DFT results

compound, symmetry, method, binding energy of a hydrogen-like donor [meV], orbital radius of a hydrogen-like donor [Å], static permittivity that screens a point charge
Sr2MgTeO6, C2/m, r2SCAN, 45.15, 11.1, 14.3
LuSbO4, P2/c, r2SCAN, 37.92, 13.5, 14.0
β-zinc borate phosphate, -, r2SCAN, 98.06, 7.8, 9.9